First-principles data

Compound	Symmetry	Method	Result
LiHoSe2	R-3m	r²SCAN+rVV10	unit cell volume (hexagonal axes, 12 atoms) 269.4 Å³; volume per atom 22.45 Å³
ordered Zn0.75Cd0.25S0.25Se0.5Te0.25	Cm	hybrid DFT (HSE06)	unit cell volume (16 atoms) 401.4 Å³
Mg4Pt4ZnIn3	P-43m	DFT (PBEsol)	unit cell volume 242.7 Å³; number of formula units Z 1
YSc2GaN4	Cmmm	DFT (PBEsol)	unit cell volume (16 atoms) 185.1 Å³
MoW2	I4/mmm	DFT (PBEsol)	unit cell volume (6 atoms) 93.51 Å³
Co4Pd4PtCu4	I4/m	EAM (force field)	unit cell volume 334.9 Å³; number of formula units Z 2
Sr3Ge2O7	I4/mmm	rigid-ion Morse (force field)	unit cell volume 296.6 Å³; number of formula units Z 2
PbGa	R-3m	DFT (PBE)	unit cell volume (hexagonal axes) 159.0 Å³; number of formula units Z 3